DFT results

r²SCAN with HSE06 band edges gives a H interstitial in Mg<sub>3</sub>ZnO<sub>4</sub> (Cm) (in the growth environment that most promotes this defect) a ΔH<sub>f</sub> (E<sub>F</sub> = E<sub>VBM</sub> + E<sub>g</sub>/2) of 1.01 eV. r²SCAN gives Ni<sub>12</sub>GeSb<sub>3</sub> (P4/mmm) a Ni 3d projected DOS at the Fermi level (states/eV per Ni atom) of 0.82, a Ge 4s projected DOS at the Fermi level (states/eV per Ge atom) of 0.021, a Ge 4p projected DOS at the Fermi level (states/eV per Ge atom) of 0.26, a Sb 5s projected DOS at the Fermi level (states/eV per Sb atom) of 0.019 and a Sb 5p projected DOS at the Fermi level (states/eV per Sb atom) of 0.56. revTPSS gives La<sub>4</sub>Ag<sub>3</sub>Zn (P4/mmm) (under 2 GPa) a density of states within about 0.2 eV of the Fermi energy of 1.063 states/eV per atom. r²SCAN+rVV10 gives bcc Nb(110)/HfO<sub>2</sub>(010) (Pbca), lattice match 2 a minimum interfacial distance of 2.10 angstrom. r²SCAN+rVV10 with HSE06 band edges predicts that La at the Ca position in LiCaYBr<sub>6</sub> (P-31c) (in the growth environment that most promotes this defect) (remark: further charges may be stable) has a ΔH<sub>f</sub> (E<sub>F</sub> = E<sub>VBM</sub> + E<sub>g</sub>/2) of -0.65 eV. r²SCAN predicts that Gd<sub>2</sub>Si<sub>2</sub>O<sub>7</sub> (C2/m) (T = 600 K) has a κ<sub>L</sub> of 3.0 W/(m·K), an isotopically pure lattice thermal conductivity of 3.0 W/(m·K), a lattice thermal conductivity at a grain size of 100 nm of 2.5 W/(m·K), a phononic thermal diffusivity of 1.1 mm²/s, a volumetric specific heat at constant volume of 2.73 MJ/(m³ K) and a specific-heat-weighted anharmonic phonon linewidth in percent of frequency of 4.8. r²SCAN gives Hf<sub>6</sub>CoTe<sub>2</sub> (P-62m) a density ρ of 12.58 g/cm³, an average nearest-neighbor distance of 2.773 angstrom, a lattice parameter along the a axis of 7.683 angstrom, a c-axis lattice parameter of 3.576 angstrom and a ⟨d<sub>NN</sub>⟩ (Te site, 9-fold coordination) of 2.966 angstrom. HSE gives Na6FeBr6Cl2 (Fm-3m) a largest magnitude of the magnetisation integrated over one Fe-centred atomic sphere of 3.67 μ_B. r²SCAN gives Ca5Pt2 (C2/c) a ρ × λ (worst axis) of 40.0 ×10⁻¹⁶ Ω m². r²SCAN+U predicts that FeSbO<sub>2</sub>F<sub>2</sub> (C2/c) has a largest phonon frequency in the Brillouin zone of 734 cm⁻¹, a mean vibrational frequency of 308 cm⁻¹, a Debye temperature from the first moment of the phonon density of states of 591 K, a largest gap in the phonon spectrum of 0 cm⁻¹, a zero-point energy of 57.3 meV atom⁻¹ and a constant-volume specific heat capacity at 298 K of 0.492 J g⁻¹ K⁻¹. r²SCAN gives Cs<sub>3</sub>Y<sub>2</sub>(NH<sub>2</sub>)<sub>9</sub> (R-3c) (remark: has imaginary modes) a most negative vibrational frequency of the lattice of -225 cm⁻¹ and a largest phonon frequency in the Brillouin zone of 3555 cm⁻¹. r²SCAN gives Rh<sub>2</sub>Pt<sub>8</sub>Sn (C2/m) a Rh-site V<sub>zz</sub> of -1.45 ×10²¹ V/m², a Sn-site V<sub>zz</sub> of 1.49 ×10²¹ V/m² and an EFG asymmetry parameter η at the Sn site of 0.75.